First-principles data

Task: estimate the DFT-PBEsol result for Sc2SbS [R-3m].
Answer: cell volume V (hexagonal axes, Z = 3) 245.2 Å³